Simulation summary

| Compound | Space group | Functional | Valence band complexity factor Nv*K* from HSE06 | Hole mass mh along the lowest-mass direction with the HSE06 hybrid functional [m_e] | Largest eigenvalue of the HSE06 hole effective mass tensor [m_e] | HSE06 minimum direct VB1–VB2 splitting near the VBM [eV] | Assured p-type complexity factor at the HSE06 level | Assured HSE06 hole DOS effective mass [m_e] |
|---|---|---|---|---|---|---|---|---|
| Cu3In2GaSe6 | C2 | DFT-HSE06 | 1.1 | 0.69 | 0.84 | 0.03 | 1.1 | 0.81 |